DFT results

r²SCAN gives Zn7NaO8 (Fmm2, orthorhombic) (close pair) a d_min(Na–Na) of 3.246 Å.